| Formula | Symmetry | Method | Result |
|---|---|---|---|
| Pd7Pt2In3 | Fmmm | r2SCAN | mean Bader basin volume (Pd) 16.1 Å³; mean Bader basin volume (Pt) 18.5 Å³; mean Bader basin volume (In) 14.4 Å³ |
| PrMg2Ni9 | No. 166 | r2SCAN | mean Bader basin volume (Pr) 17.6 Å³; mean Bader basin volume (Mg) 5.8 Å³; mean Bader basin volume (Ni) 14.5 Å³ |
| Y8Ge5Sb | No. 82 | r2SCAN | mean Bader basin volume (Y) 17.3 Å³; mean Bader basin volume (Ge) 35.2 Å³; mean Bader basin volume (Sb) 39.5 Å³ |